[HSE06] LaLiOSe (P4/nmm, #129): calculated band gap Eg = 3.70 eV
[r2SCAN] CsEr2Cu3Se5 (Cmcm, #63) (remark: 4f levels left out): calculated band gap Eg = 1.52 eV
[r²SCAN+rVV10] C20H10F2N2O2 (P21/c, #14): calculated band gap Eg = 1.61 eV
[LDA] ordered Ga0.5Al0.25In0.25Se0.5S0.5 (P3m1, #156), superlattice with a 1 + 1 repeat: calculated band gap Eg = 1.04 eV
[r²SCAN+rVV10] CsY2InS4 (P-6m2): calculated band gap Eg = 1.73 eV
[r²SCAN+U] Bi2ZnNiO6 (P21/c, #14): calculated band gap Eg = 0.00 eV
[r²SCAN+D3(BJ)] t-selenium, biaxially strained by +1.6% in the (11-20) plane, cell otherwise fixed: calculated band gap Eg = 0.99 eV; vs lab value: unstrained Se (P3121): band gap = 1.85 eV (300 K)
[HSE06] Sr3C4Te (C2/m, #12): calculated band gap Eg = 1.68 eV
[G0W0@r²SCAN] titanium oxybromide (Pmmn, #59), geometry from r2SCAN+U with rVV10 dispersion: calculated band gap Eg = 1.63 eV; vs lab value: band gap = 1.65 eV (bulk)
[CAM-B3LYP] TeAsI (P21/m, #11), +1.2% biaxial strain parallel to (100): calculated band gap Eg = 3.46 eV
[HSE12] Rh2O3 (Pbcn), (010) surface, 7.7 Å film: calculated band gap Eg = 1.13 eV; vs lab value: bulk Rh2O3 (corundum, R-3c): optical gap = 1.22 eV (298 K, indirect, reflectance)
[HSE06] NiCuAl (Imma, #74): calculated band gap Eg = 0.00 eV